[PET-OMat-S (machine-learned potential)] Li2PbSrH6 [P4/mmm, No. 123]: cell volume = 108.7 Å³, number of formula units Z = 1
[PBE+D3] PrAlO3 [R-3c, No. 167]: cell volume (hexagonal axes) = 324.0 Å³, number of formula units Z = 6
[r2SCAN+rVV10] InAlWO6 [P312, No. 149]: cell volume = 93.96 Å³, number of formula units Z = 1, volume per atom = 10.44 Å³
[PBEsol+D3] Sb2Se3 [C2/m, No. 12]: cell volume = 260.3 Å³, number of atoms in the cell = 10